Crystal, Symmetry, Functional, Remark, Result
P4/mmm FePt(001) on Fd-3m MgAl2O4(110), -, r2SCAN+rVV10 with HSE06 band edges, this method failed a lab check: a barrier's change between two metals on one substrate, Schottky barrier Φ_n 2.69 eV; Schottky barrier Φ_p 4.58 eV
Rb3YU2Te6, C2/m, r2SCAN+rVV10, -, electron mass parallel to the a-axis 0.37 m₀; electron effective mass along b 0.37 m₀; electron effective mass perpendicular to the ab plane 0.71 m₀
Hf2CrPd, P4/mmm, r²SCAN, -, magnetization M 0.27 μ_B/atom
Be2Zn3Se3Te2, Cm, HSE, -, computed lowest direct band-gap energy E_dir 2.651 eV